According to r2SCAN, W4Nb2Ta3 (C2/m) has a conventional cell volume of 304.6 Å³ and a number of formula units Z of 2.
According to PBEsol, Fr2Li3Br5 (C2/m) has a conventional cell volume of 622.3 Å³ and a number of formula units Z of 2.